Simulation summary

compound; space group; case; functional; remark; result
NaF(100) [Fm-3m] deposited on CaWO4(001) [I41/a]; -; -; r2SCAN+rVV10; -; "work of interfacial separation 0.379 J m⁻²; closest atomic contact across the interface 2.29 Å; interfacial dipole energy -1.83 eV"
hafnium cobalt copper silicide HfCoCuSi2; #119; with the lattice vectors of HfRhCuSi2; PBEsol; without LO-TO splitting; top zone-centre optical mode 448 cm⁻¹